Calculations on Pb3Sn2SSe4 [R3m] (-4.5% biaxial strain in the (0001) plane) with r2SCAN yield a strain normal to the (0001) plane of 4.651 %. Calculations on SnZnS2 [#160] ((0001) in-plane biaxial strain of -0.75%) with r2SCAN+rVV10 yield a strain normal to the (0001) plane of 0.403 %.